{"formula": "Ba5Al", "sg": "P4/mmm", "xc": "r²SCAN", "states at the Fermi level [per eV per atom]": 0.48}
{"formula": "trigonal KMgAlH6", "sg": "P312", "xc": "r²SCAN", "mean electron effective mass [m_e]": 0.51}
{"formula": "cubic boron nitride", "sg": "F-43m", "case": "B vacancy adjacent to a Si substitutional on B (V_B–Si_B)", "xc": "PBE0", "binding energy (positive if they attract) (Si_B(+1) + v_B(0) → Si_B–v_B(+1)) [eV]": 0.30, "binding energy (positive if they attract) (Si_B(+1) + v_B(-1) → Si_B–v_B(0)) [eV]": 1.40, "binding energy (positive if they attract) (Si_B(+1) + v_B(-2) → Si_B–v_B(-1)) [eV]": 2.15}
{"formula": "cubic Ba2TbTaO6", "sg": "Fm-3m", "xc": "r²SCAN", "remark": "4f levels left out", "energy above hull [meV/atom]": 0.0, "density [g/cm³]": 7.73, "formation energy with spin-orbit coupling [eV/atom]": -3.455}